When white tin (Sn) (at 4.5 GPa) is calculated with DFT-r2SCAN, the lowest optical-branch frequency at the BZ center (negative for an imaginary mode) is 51.15 cm⁻¹.